C2H8IN (C2/m) (at 1.5 GPa) was studied in rVV10 (remark: doubtful), where its electron effective mass equals 0.80 electron masses.
Within r2SCAN+rVV10, without spin-orbit coupling, over all directions, Cd(OH)Cl (P-3m1) is found to have an electron effective mass of 0.39 electron masses.
Within r2SCAN+rVV10, KLiAg2I4 (I222) is found to have an electron effective mass of 0.43 electron masses.
Within r2SCAN+rVV10, CeErSe3 (Cmcm) is found to have an electron effective mass of 0.57 electron masses.
In2SnI4 (C2/m) was studied in GGA-PBEsol (remark: doubtful), where its electron effective mass equals 0.39 electron masses.
Rb2In2SiGe3O12 (P1) was studied in HLE16, where its electron effective mass equals 0.46 electron masses.
Mg2HfS3O (Cm) was studied in r²SCAN (remark: doubtful), where its electron effective mass equals 1.82 electron masses.
Ag3CuS2 (P1) was studied in r²SCAN, where its electron effective mass equals 0.33 electron masses.
Within GGA-PBEsol, WAlO4 (C2/m) (+3% biaxial strain parallel to (100)) (remark: doubtful) is found to have an electron effective mass of 2.21 electron masses.
Within r²SCAN, BaNb3O7N (Cm) is found to have an electron effective mass of 0.84 electron masses.
C14H13ClO4 (P-1) was studied in r2SCAN+rVV10, where its electron effective mass equals 24.00 electron masses.
Ba2Cu(BO3)2 (C2/m) was studied in r²SCAN, where its electron effective mass equals 4.50 electron masses.
barium vanadium sulfide (Cc) was studied in r²SCAN, where its electron effective mass equals 3.50 electron masses.
vacancy-ordered double perovskite Rb2SeBr6 (+1.2% [111] uniaxial strain) was studied in LAK (remark: doubtful), where its electron effective mass equals 0.42 electron masses.
strontium hexafluoroplumbate (R-3) was studied in GGA-PBEsol, where its electron effective mass equals 1.05 electron masses.
Within r²SCAN, PbSnV2O8 (C2/m) is found to have an electron effective mass of 2.90 electron masses.
C6H10S2 (P21/c) (-0.75% biaxial strain parallel to (001)) was studied in rVV10 (remark: doubtful), where its electron effective mass equals 0.77 electron masses.
Within mBJ, Sr3Sc2O6 (I4/mmm) is found to have an electron effective mass of 1.94 electron masses.
C16H10BrNO4 (P-1) was studied in r2SCAN+rVV10, where its electron effective mass equals 16.00 electron masses.
K2Li2SnSe4 (C2/m) was studied in r2SCAN+D3(BJ)-ATM, where its electron effective mass equals 0.23 electron masses.
RbCoIrS3 (P21/m) was studied in r²SCAN, where its electron effective mass equals 11.00 electron masses.
Within r2SCAN+rVV10, C10H14Cl4 (P21) is found to have an electron effective mass of 4.30 electron masses.
CsIrS2 (P-3m1) was studied in GGA-PBEsol (remark: doubtful), where its electron effective mass equals 0.64 electron masses.
Within r2SCAN+rVV10, RbSrSbS4 (P21/m) is found to have an electron effective mass of 0.82 electron masses.